When Fe2Ga3N5 (No. 36) (temperature: 300) is calculated with DFT (r2SCAN) (remark: without scattering by spins), the lattice thermal conductivity along the most conductive direction at 300 K (BTE, r2SCAN) is 98.79 W/mK, the isotopically pure average lattice thermal conductivity at 300 K (r2SCAN, BTE) is 92.04 W/mK, the κ_lat along the a axis at 300 K from the phonon Boltzmann equation in r2SCAN is 98.35 W/mK, the κph(300 K) parallel to b from the Peierls–Boltzmann equation at the r²SCAN level is 57.20 W/mK and the r2SCAN BTE lattice thermal conductivity along c at 300 K is 98.79 W/mK.